Simulation summary

AlAg (space group P3m1, No. 156) by PET-OMat-S (machine-learned potential) -> volume of the conventional unit cell (Z = 4) 135.8 Å³
W (space group Pm-3n) by HISS -> volume of the conventional unit cell 127.5 Å³, number of atoms in the cell 8
CdSnSe2 (space group R3m, No. 160) by SevenNet-0 (machine-learned potential) -> cell volume (hexagonal axes) 402.9 Å³, number of atoms in the cell 12, volume per atom 33.58 Å³
ordered AlP0.4Sb0.6 (space group R3m, No. 160) by r²SCAN -> volume of the unit cell (hexagonal axes, 30 atoms) 770.4 Å³
AlBP2 (space group R3m, No. 160) by PET-MAD-S 1.6 (machine-learned potential) -> unit-cell volume (hexagonal axes) 191.0 Å³, number of formula units Z 3
Hg3CdTe4 (space group P-43m) by r2SCAN+rVV10 -> cell volume V 278.1 Å³, number of atoms in the cell 8
Pd2CoSe4 (space group Imma, No. 74) by r²SCAN -> unit cell volume 545.7 Å³, number of formula units Z 4
Al4NiCs2Si2 (space group I4/mmm, No. 139) by r2SCAN+rVV10 -> volume of the conventional unit cell 418.5 Å³, number of atoms in the cell 18, volume per atom 23.25 Å³
Cd3S2Se (space group I-4m2) by SCAN -> conventional cell volume (Z = 2) 315.9 Å³, volume per atom 26.33 Å³
Mg6Te5Se (space group C2/m) by r²SCAN -> conventional cell volume (Z = 2) 608.2 Å³
V2MgCl6 (space group C2/m, No. 12) by HSE06+D3(BJ) (remark: not the ground state) -> cell volume (Z = 2) 379.2 Å³
Si3Ge2C7 (space group Cm, No. 8) by GGA-PBEsol -> unit cell volume (Z = 2) 268.9 Å³
zircon-type VHoO4 by r²SCAN -> unit cell volume (24 atoms) 314.2 Å³, volume per atom 13.09 Å³
CdHgC4N4S4 (space group I-4) by GGA-PBEsol -> cell volume V 598.7 Å³, number of formula units Z 2
GaIn2Sb3 (space group I-4m2, No. 119) by GGA-PBEsol -> cell volume V (12 atoms) 391.3 Å³, volume per atom 32.61 Å³
Mg6HgSe3Te4 (space group R3m) by GGA-PBEsol -> unit-cell volume (hexagonal axes, 42 atoms) 1276 Å³, volume per atom 30.38 Å³
Ag2In2SeS3 (space group C2) by HSE06 -> unit cell volume 410.0 Å³, number of atoms in the cell 16
PbSi4C4Sn (space group P3m1, No. 156) by r2SCAN-L -> unit cell volume (10 atoms) 145.4 Å³
NbSSe (space group R3m, No. 160) by GFN1-xTB (tight binding) (remark: doubtful: it relaxed to a cell whose proportions differ from the given one's by over 8%) -> cell volume (hexagonal axes, 18 atoms) 302.9 Å³
Pb2TeBr2 (space group C2/m, No. 12) by optB88-vdW -> cell volume 365.0 Å³, number of atoms in the cell 10
ReTe2 (space group Pa-3, No. 205) by rev-vdW-DF2 -> conventional cell volume (Z = 4) 279.4 Å³, volume per atom 23.28 Å³
ZnHf2O5 (space group Cmcm) by HSE06 -> cell volume 429.8 Å³, number of atoms in the cell 32
ScSr2TaO6 (space group Pmm2) by GGA-PBE -> unit cell volume (10 atoms) 136.8 Å³
In2CuNi (space group P-6m2, No. 187) by BEEF-vdW -> conventional cell volume 72.22 Å³, number of atoms in the cell 4, volume per atom 18.05 Å³